DFT results

HSE06 + SOC gives electrons in the conduction band of CuGaMg2Se4 (I-42m, no. 121) a maximum power factor divided by relaxation time at 600 K with a Seebeck coefficient magnitude of at least 100 μV/K of 4.5 ×10¹⁰ W/(m K² s) and a maximum power factor divided by relaxation time at 900 K with a Seebeck coefficient magnitude of at least 100 μV/K of 9.1 ×10¹⁰ W/(m K² s).
DFT-r2SCAN gives P4Rh6Sc (P-6, no. 174) a density of electronic states at εF of 0.39 per eV per atom.
r2SCAN+rVV10 gives Nb2TeSe3I4 (P-1) a cell volume per atom of 31 A^3/atom.
DFT-r2SCAN gives BiCa2In5 (P4/mmm, no. 123) a calculated density of 6.70 g/cm3, an energy relative to competing phases of 54 meV per atom, an atomization energy per atom of 2.73 eV atom⁻¹ and a Fermi-level density of states of 0.40 per eV per atom.
DFT-r2SCAN predicts that AsC2InNb4 (P-6m2, no. 187) has a cell volume per atom of 15 A^3/atom.
DFT-r2SCAN gives Al4AuRh3 (P4/mmm, no. 123) a formation energy per atom of -0.9 eV atom⁻¹.
r2SCAN+rVV10 predicts that AlAuSe2 (P42/m, no. 84) (temp. 600 K) has a median group velocity of heat-carrying phonons along the direction of lowest thermal conductivity of 0.80 km/s and a κ-weighted median phonon lifetime for transport along the least conductive direction of 7.3 ps.
DFT-r2SCAN predicts that Ag2CuAuF6 (P-1) has an elastic shear modulus of 14.0 GPa, an E of 38.8 GPa, a ν of 0.38, a calculated density of 7.21 g/cm3, a bulk modulus B of 50.7 GPa and a universal elastic anisotropy index of 3.6.
DFT-r2SCAN predicts that La2CoCu3 (Pmm2) has a Néel temperature of 363 K, a magnetic ordering temperature in the mean-field approximation of 519 K, a θCW of 432 K, an energy span of the magnon dispersion of 470 meV and a max. magnon speed of 46 km/s.
DFT-r2SCAN gives Ca3N2Sn2 (I4/mmm, no. 139) a Vzz at the Sn nucleus of -17.2 ×10²¹ V/m², an asymmetry parameter of the electric field gradient at Sn of 0.00, a Vzz at the N nucleus of 5.10 ×10²¹ V/m², an asymmetry parameter of the electric field gradient at N of 0.00, a N quadrupolar coupling constant CQ (absolute value) of 2.52 MHz and a highest pure quadrupole resonance frequency of nitrogen of 1.89 MHz.
r2SCAN+rVV10 predicts that Ba2InLaTe5 (Cmc21, no. 36) has an In quadrupolar coupling constant CQ (absolute value) of 136 MHz and a highest pure quadrupole resonance frequency of indium of 20.9 MHz.
r2SCAN + SOC gives free holes in As4CdGa4S (R3m, no. 160) (remark: The undoped crystal's own electrons and holes change the coefficient by 10 μV/K or more up to 10¹⁸ per cm³ at 900 K, and the second set's often at heavier doping and lower temperature too. Those values hang on the gap, and on giving electrons and holes the same relaxation time. r2SCAN usually makes a gap too narrow. HSE06 gives these bands a gap of 1.17 eV) a Seebeck coefficient at 300 K and a carrier concentration of 1e+18 cm⁻³ of 361 μV/K, a Seebeck coefficient at 300 K and a carrier concentration of 1e+19 cm⁻³ of 177 μV/K and a Seebeck coefficient at 300 K and a carrier concentration of 1e+20 cm⁻³ of 74 μV/K.
HSE06 + SOC predicts that free holes in stannite CdCu2SiTe4 has a Seebeck coefficient at 300 K and a carrier concentration of 1e+18 cm⁻³ of 435 μV/K, a Seebeck coefficient at 300 K and a carrier concentration of 1e+19 cm⁻³ of 241 μV/K, a Seebeck coefficient at 300 K and a carrier concentration of 1e+20 cm⁻³ of 89 μV/K and a Seebeck coefficient at 300 K and a carrier concentration of 1e+21 cm⁻³ of 30 μV/K.
DFT-HSE06 predicts that B4CeO12Y3 (R32, no. 155) has a calculated VBM–CBM gap of 4.8 eV.
DFT-r2SCAN predicts that AgNa2PS4 (P21, no. 4) has a cell volume per atom of 22 A^3/atom.
DFT-r2SCAN predicts that Lu2O4Zn(100) (C2/m, no. 12) (O termination above O and Lu, from the bulk band edges) has a valence band maximum below the vacuum level of 6.6 eV.
r2SCAN + SOC predicts that free holes in strontium lithium nitridoaluminate (P-1, no. 2) has a Seebeck coefficient at 300 K and a carrier concentration of 1e+18 cm⁻³ of 578 μV/K, a Seebeck coefficient at 300 K and a carrier concentration of 1e+19 cm⁻³ of 380 μV/K, a Seebeck coefficient at 300 K and a carrier concentration of 1e+20 cm⁻³ of 191 μV/K and a Seebeck coefficient at 300 K and a carrier concentration of 1e+21 cm⁻³ of 44 μV/K.
DFT-r2SCAN predicts that ordered TiGe0.5Si1.5 (C2221, no. 20) has an unscreened Drude ħω_p of 5.15 eV, a minimum unscreened ħω_p over polarizations of 4.93 eV, an energy of the lowest plasmon mode of 19.29 eV, a solar absorptivity of the opaque material of 45 %, a luminous transmittance of a 10 nm thick film of 23 % and a hyperbolic bandwidth of 0.00 eV.
DFT-PBEsol gives Fe7Pt (P4/mmm, no. 123) a cell length a of 4.048 Å, a length of lattice vector c of 5.760 Å, a calculated density of 10.31 g/cm3 and an average nearest-neighbor distance ⟨dNN⟩ of 2.464 Å.
SevenNet-0 (machine-learned potential) predicts that nickel titanate (R3, no. 146) has an incompressibility of 134 GPa.
DFT-HSE06 gives Si replacing N in H10N6P2S (P21/c, no. 14) (4e site (0.01, 0.56, 0.24)) a (1+/1-) defect level above the top of the valence band of 2.88 eV and a (1+/1-) defect level below the bottom of the conduction band of 2.77 eV.
r2SCAN+rVV10 predicts that AgGdI6Tl2 (P-3, no. 147) has a spontaneous magnetization of 0.20 T.
DFT-r2SCAN predicts that the 119Sn Mössbauer spectrum of Sn(SeO3)2 (Pa-3) has an isomer shift at Sn nuclei (CaSnO3 or SnO2 standard) of 0.00 mm/s, a quadrupole splitting (QS) at the Sn site of -0.08 mm/s, a Vzz at the Sn nucleus of 1.02 ×10²¹ V/m² and an asymmetry parameter of the electric field gradient at Sn of 0.00.
G₀W₀@r2SCAN predicts that Ge2Sb2Te3 (R-3m) (start: r²SCAN) has a hot-electron lifetime at 2 eV (G0W0) of 18.0 fs, an electron IMFP at 2 eV (G0W0) of 13.9 nm, a hot-hole lifetime at 2 eV (G0W0) of 4.7 fs, a hot-hole inelastic mean free path λh at 2 eV from one-shot GW of 3.9 nm and an electron IMFP at 5 eV (G0W0) of 1.9 nm.